Simulation summary

r²SCAN predicts that Hf3TaV8 (P3m1) has an E_above_hull of 32 meV atom⁻¹, a crystal binding energy relative to isolated atoms of 5.37 eV atom⁻¹, a density of states at the Fermi level of 1.25 per eV per atom, a Sommerfeld parameter γ from the bare DOS at EF of 35.5 mJ/(mol K²), a crystallographic density Dx of 9.73 g cm⁻³ and a formation enthalpy with spin-orbit coupling of -0.008 eV atom⁻¹.

r²SCAN predicts that Ti2AuIn (P4/mmm) has an E_above_hull of 36 meV atom⁻¹, a crystal binding energy relative to isolated atoms of 4.16 eV atom⁻¹, a density of states at the Fermi level of 0.52 per eV per atom, a Sommerfeld parameter γ from the bare DOS at EF of 4.88 mJ/(mol K²), a crystallographic density Dx of 9.35 g cm⁻³ and a formation enthalpy with spin-orbit coupling of -0.386 eV atom⁻¹.

r²SCAN predicts that Y5GaS5 (C2/m) has an E_above_hull of 66 meV atom⁻¹, a crystal binding energy relative to isolated atoms of 5.53 eV atom⁻¹, a density of states at the Fermi level of 0.13 per eV per atom, a Sommerfeld parameter γ from the bare DOS at EF of 3.3 mJ/(mol K²) and a crystallographic density Dx of 4.21 g cm⁻³.

r²SCAN predicts that PdAuO2 (P63/mmc) has an E_above_hull of 69 meV atom⁻¹, a crystal binding energy relative to isolated atoms of 3.61 eV atom⁻¹, a density of states at the Fermi level of 0.33 per eV per atom, a Sommerfeld parameter γ from the bare DOS at EF of 3.12 mJ/(mol K²), a crystallographic density Dx of 10.29 g cm⁻³ and a formation enthalpy with spin-orbit coupling of -0.309 eV atom⁻¹.